Calculated properties

Compound	Symmetry	Case	Method	Remark	Calculated band gap E_g [eV]	lab value
Zn2GeO4	R-3	-	rev-vdW-DF2	-	2.00	band gap = 4.68 eV
Pt5Si4	#87	-	r2SCAN	-	0.00	-
Rb4Pm3TmS8	R-3m	-	HSE06	4f levels left out	3.10	-
MgZn2S3	C2221	-	PBEsol	-	2.44	-
Ta2Se5	Pmmn	-2% biaxial strain in the (001) plane	HSE06+D3	-	1.25	-
MgZr4InC2	#187	-	HSE06	-	0.00	-
Sb2P5O16	Pc	-	HSE06	-	1.41	-
CdI2-type tin(IV) selenide	-	+1.5% biaxial strain in the (10-10) plane	HSE06+D3	-	1.35	SnSe2 (P-3m1): band gap = 1.0 eV (n-type)
RhPt6Cu5	#71	-	r2SCAN	-	0.00	-
TlCa2MnCl8	#10	-	HSE06	-	0.72	-
Pb2PuCl8	C2/m	-	HSE06	-	2.26	-
CaIr2P2	#154	-	HSE06	-	0.75	-